Crystal, Space group, Theory, Result
sodalite-type Al3BH4Na4O12Si3, -, DFT-r2SCAN, bandgap pressure coefficient αP 69.6 meV/GPa; calculated ∂Eg/∂(ln V) -3.90 eV; calculated derivative of the smallest direct gap with respect to ln V -3.90 eV; bulk modulus of elasticity 56.1 GPa
KCO2N5, P21/c, DFT-HSE06, calculated lowest direct bandgap 4.24 eV; calculated electronic band gap Eg with SOC included 4.21 eV
Ba2MgAl, Imm2, DFT-r2SCAN, second-order elastic constant C44 9.2 GPa; second-order elastic constant C55 18.2 GPa; second-order elastic constant C66 15.7 GPa
BaBi2Ca2, "P-3m1, trigonal", PBEsol+D3(BJ), conduction-band effective mass 0.47 m_0
Be8Fe4Zr, "I4/mmm, tetragonal", DFT-r2SCAN, volumetric mass density 4.70 g/cm3; decomposition energy (negative if stable) 230 meV per atom; atomization energy per atom 4.22 eV atom⁻¹; DOS(EF) 0.47 per eV per atom
O10SrV4, "Cm, monoclinic", r2SCAN+U, effective mass of electrons along the crystallographic b axis 2.1 m_0; effective electron mass in the a direction 2.8 m_0; electron effective mass along the c axis 18 m_0
TiNbAl2, P4/mmm, PET-OMat-S (machine-learned potential), lowest Γ-point phonon frequency excluding acoustic modes (imaginary reported as negative) 233.4 cm-1
NiCo2AsO6, R3, r2SCAN+U, n(Ni 3d) per atom summed over filled states 8.2; occupied Ni 3d band center relative to the valence band maximum -2.94 eV; n(Co 3d) per atom summed over filled states 7.2; occupied Co 3d band center relative to the valence band maximum -2.36 eV; n(As 4s) per atom summed over filled states 0.7; occupied As 4s band center relative to the valence band maximum -9.91 eV